DFT results

formula	symmetry	theory	result
Ruddlesden-Popper barium orthoplumbate	I4/mmm	rev-vdW-DF2	conventional cell volume 255.2 Å³; number of atoms in the cell 14; volume per atom 18.23 Å³
BaSnSO6	F-43m	GGA-PBEsol	conventional cell volume (Z = 4) 438.8 Å³
PtSiS	Pca2₁	OFR2	conventional cell volume (12 atoms) 194.1 Å³
Nb₂TiN₃	P6₃mc	r²SCAN	conventional cell volume (Z = 2) 152.9 Å³; volume per atom 12.74 Å³
Cu₂Ti	Cmcm	r²SCAN	conventional cell volume 156.7 Å³; number of formula units Z 4
Pd	Fm-3m	revPBE	conventional cell volume (4 atoms) 62.22 Å³
Ta2PtPd	Amm2	MACE-MPA-0 (machine-learned potential)	conventional cell volume 133.7 Å³; number of atoms in the cell 8
IrRuO₄	Cmmm	r²SCAN	conventional cell volume 126.4 Å³; number of atoms in the cell 12; volume per atom 10.53 Å³